crystal & space group & case & functional & remark & result \\
\hline
Rb2LiCdF6 & Fm-3m & neutral Li-on-Cd antisite, 40-atom cell & LDA & doubtful: the average over energy may be far from the value at the Fermi level itself, and can even change the other way & density of states within about 0.4 eV of the Fermi level 1.028 states/eV per atom \\
Li3MnAl2NbO7 & Pc, no. 7 & - & r2SCAN & - & net magnetic moment 0.0 μB/atom \\
Cs4TlBr5 & I4 & - & r2SCAN+rVV10 & - & electrons per atom (filled shells, Cs 5p) 6.0; band centre from the valence band top (filled shells, Cs 5p) -6.89 eV; electrons per atom (filled shells, Tl 6s) 2.0; band centre from the valence band top (filled shells, Tl 6s) -3.35 eV; electrons per atom (filled shells, Tl 6p) 0.8; electrons per atom (filled shells, Br 4p) 5.7 \\
spinel HgCr2S4 & - & - & B3LYP & without LO-TO splitting & highest zone-center phonon frequency 372 cm-1 \\